First-principles data

Task: estimate the r2SCAN with HSE06 band edges result for vanadium substituting for Ge in calcium metagermanate (CaGeO3) (No. 2) (site 2i at 0.28 0.77 0.5).
Answer: (1+/0) thermodynamic transition level above the valence band edge 3.33 eV, (1+/0) thermodynamic transition level below the conduction band edge 1.89 eV, (0/2-) thermodynamic transition level above the valence band edge 4.62 eV and (0/2-) thermodynamic transition level below the conduction band edge 0.60 eV

Task: estimate the r2SCAN meta-GGA result for B1 hafnium mononitride.
Answer: average phonon frequency of the Hf atoms 134 1/cm and average phonon frequency of the N atoms 493 1/cm

Q: What does r2SCAN meta-GGA give for C on Si's site next to interstitial O in beta-Si3N4 (P63/m) (remark: C_Si–O_i(0) can rearrange into a lower defect; C_Si–O_i can rearrange into a lower defect)?
A: The (0/2-) thermodynamic transition level above the valence band edge is 1.94 eV.

Task: estimate the r2SCAN meta-GGA result for YbNi3 (R-3m).
Answer: plasma energy ħω_p 2.68 eV, rms band velocity at the Fermi level 1.40 ×10⁵ m/s, product of electrical resistivity ρ and carrier mean free path λ 14.8 ×10⁻¹⁶ Ω m², ωp,min 2.28 eV, ωp,max 2.85 eV and ρλ along the most favorable axis 13.8 ×10⁻¹⁶ Ω m²

Q: What does HSE06 + SOC give for a Zn0.75Mg0.25Se/Ge heterostructure, coherently strained to (110)-oriented Si0.125Ge0.875?
A: The valence band discontinuity ΔEv (positive if higher in Zn0.75Mg0.25Se) is -1.72 eV, the theoretical band gap of Zn0.75Mg0.25Se is 2.54 eV and the theoretical band gap of Ge is 0.676 eV.

Q: What does r2SCAN+rVV10 with HSE06 band edges give for Sb2Te3(0001) with a CsS(101) overlayer?
A: The valence band discontinuity ΔEv (positive if higher in CsS) is 0.0917 eV and the conduction band discontinuity ΔEc (positive if higher in CsS) is 2.58 eV.

Q: What does r2SCAN+U give for chromium(III) arsenate (CrAsO4) (No. 74)?
A: The O rms displacement from equilibrium along a, ⟨u_a²⟩^(1/2), at 298 K is 0.092 Å, the rms displacement of O along the b axis at 298 K is 0.077 Å and the square root of the c-axis mean-square displacement (MSD) of O at 298 K is 0.080 Å.

Task: estimate the r2SCAN+rVV10 result for Co(0001) on MoSi2(001) (molybdenum disilicide structure).
Answer: separation between the metal and substrate slabs 1.83 Å

Q: What does r2SCAN+rVV10 give for lead hexaselenohypodiphosphate (Pb2P2Se6) (No. 14)?
A: The volume is 26.0 Å³/atom.

Task: estimate the HSE06 hybrid DFT result for Eu4Cl9 (No. 15).
Answer: theoretical band gap in one spin channel 6.85 eV

Q: What does r2SCAN meta-GGA give for GeF3 (No. 225)?
A: The calculated density is 3.30 g/cc, the decomposition energy ΔEd (compound minus competing phases) is 34 meV atom⁻¹ and the atomisation energy per atom is 4.03 eV/atom.

Task: estimate the r2SCAN meta-GGA result for MgCrSe2 (No. 123).
Answer: reflectivity at 450 nm 18 %, reflectivity at 550 nm 14 %, reflectivity at 633 nm 7 % and reflectivity at 650 nm 6 %